Simulation summary

When tetragonal HfZr2In (P4/mmm) is calculated with r2SCAN, the lightness in the CIE L*a*b* color space is 78, the a* value is 3, the CIELAB b* is 5 and the chroma C* is 6. We ran r2SCAN on orthorhombic Rh3Pd2Ga3 (Immm) and found that its lightness in the CIE L*a*b* color space is 80, its a* value is 0.00, its CIELAB b* is 7 and its chroma C* is 7. When monoclinic Mg3PdZn (C2/m) is calculated with r2SCAN, the lightness in the CIE L*a*b* color space is 91, the a* value is -2, the CIELAB b* is 3 and the chroma C* is 4. We ran r2SCAN on YbRu2Al10 (Cmcm) and found that its lightness in the CIE L*a*b* color space is 80, its a* value is -1, its CIELAB b* is 0.00 and its chroma C* is 1. We ran r2SCAN on orthorhombic SrCaCuAu (Amm2) and found that its lightness in the CIE L*a*b* color space is 80, its a* value is -8, its CIELAB b* is 5 and its chroma C* is 9. When tetragonal Sr2Pd5As2 (P4/mmm) is calculated with r2SCAN, the lightness in the CIE L*a*b* color space is 71, the a* value is -2, the CIELAB b* is -3 and the chroma C* is 4. When A15 Ta3Au is calculated with r2SCAN, the lightness in the CIE L*a*b* color space is 83, the a* value is -4, the CIELAB b* is 3 and the chroma C* is 5. When cubic Ac3SnN (Pm-3m) is calculated with r2SCAN+rVV10, the lightness in the CIE L*a*b* color space is 75, the a* value is 3, the CIELAB b* is 0.00 and the chroma C* is 3. We ran r2SCAN on orthorhombic Ag3AuZn3 (Cmmm) and found that its lightness in the CIE L*a*b* color space is 91, its a* value is 1, its CIELAB b* is -1 and its chroma C* is 2. When tetragonal CaPd5Si (P4/mmm) is calculated with r2SCAN, the lightness in the CIE L*a*b* color space is 78, the a* value is 0.00, the CIELAB b* is 2 and the chroma C* is 2. When MgHfCuAu (F-43m) is calculated with r2SCAN, the lightness in the CIE L*a*b* color space is 71, the a* value is 7, the CIELAB b* is 6 and the chroma C* is 10. We ran r2SCAN on orthorhombic YbNiGa2 (Cmcm) and found that its lightness in the CIE L*a*b* color space is 77, its a* value is -1, its CIELAB b* is 4 and its chroma C* is 4. We ran r2SCAN on orthorhombic Sc2SiAs (Cmcm) and found that its lightness in the CIE L*a*b* color space is 72, its a* value is -2, its CIELAB b* is 1 and its chroma C* is 3. When rhombohedral Zn6GaAl12 (R-3) is calculated with r2SCAN, the lightness in the CIE L*a*b* color space is 94, the a* value is -1, the CIELAB b* is -2 and the chroma C* is 2. When Ti5WRh4 (P4/mmm) is calculated with r2SCAN, the lightness in the CIE L*a*b* color space is 76, the a* value is 0.00, the CIELAB b* is 4 and the chroma C* is 4. When Hf2TiN3 (I4/mmm) is calculated with r2SCAN, the lightness in the CIE L*a*b* color space is 92, the a* value is -4, the CIELAB b* is 20 and the chroma C* is 20. We ran r2SCAN on HfNiAuAl (P-3m1) and found that its lightness in the CIE L*a*b* color space is 72, its a* value is 1, its CIELAB b* is 0.00 and its chroma C* is 1. When tetragonal YTiRh2 (P4/mmm) is calculated with r2SCAN, the lightness in the CIE L*a*b* color space is 76, the a* value is -3, the CIELAB b* is 3 and the chroma C* is 5. We ran r2SCAN on CaAu9Al2 (I41/amd) and found that its lightness in the CIE L*a*b* color space is 90, its a* value is -2, its CIELAB b* is 15 and its chroma C* is 15. We ran r2SCAN on monoclinic Pd6PtIn (C2/m) and found that its lightness in the CIE L*a*b* color space is 85, its a* value is 1 and its CIELAB b* is 4. When Rh2PtB2 (Cc) is calculated with r2SCAN, the lightness in the CIE L*a*b* color space is 72, the a* value is 5, the CIELAB b* is 1 and the chroma C* is 5. When monoclinic Ta4NbMo (C2/m) is calculated with r2SCAN, the lightness in the CIE L*a*b* color space is 75, the a* value is 2, the CIELAB b* is -1 and the chroma C* is 3. When La4ZnGaO (Cmcm) is calculated with r2SCAN, the lightness in the CIE L*a*b* color space is 79, the a* value is 0.00, the CIELAB b* is 0.00 and the chroma C* is 0.00. We ran r2SCAN on orthorhombic SrC8 (Fddd) and found that its lightness in the CIE L*a*b* color space is 82, its a* value is 0.00, its CIELAB b* is 5 and its chroma C* is 5. We ran r2SCAN on tetragonal Zr5Pd4Zn (P4/mmm) and found that its lightness in the CIE L*a*b* color space is 80, its a* value is 1, its CIELAB b* is 18 and its chroma C* is 18. When rhombohedral BaPdCuSi (R3m) is calculated with r2SCAN, the lightness in the CIE L*a*b* color space is 80, the a* value is -5, the CIELAB b* is 15 and the chroma C* is 16. When tetragonal La2BC2 (I4/mmm) is calculated with r2SCAN, the lightness in the CIE L*a*b* color space is 50, the a* value is 6, the CIELAB b* is -7 and the chroma C* is 9. When trigonal PdRh2Te6 (P-31m) is calculated with r2SCAN+rVV10, the lightness in the CIE L*a*b* color space is 81, the a* value is 1, the CIELAB b* is 0.00 and the chroma C* is 1. We ran r2SCAN on cubic NbO (Pm-3m) and found that its lightness in the CIE L*a*b* color space is 81, its a* value is -8, its CIELAB b* is 7 and its chroma C* is 11. When hexagonal V4ZnC2As (P-6m2) is calculated with r2SCAN, the lightness in the CIE L*a*b* color space is 79, the a* value is -1, the CIELAB b* is 2 and the chroma C* is 2. When orthorhombic Y2NiPt (Pmn2_1) is calculated with r2SCAN, the lightness in the CIE L*a*b* color space is 80, the a* value is -1, the CIELAB b* is 2 and the chroma C* is 2. When orthorhombic YSc2Se3 (Immm) is calculated with r2SCAN, the lightness in the CIE L*a*b* color space is 72, the a* value is 4, the CIELAB b* is 49 and the chroma C* is 49.